{"compound": "ZrZnGaAl", "space_group": "Pmmm", "method": "DFT (r2SCAN)", "resistivity times mean free path along worst axis [×10⁻¹⁶ Ω m²]": 15.7}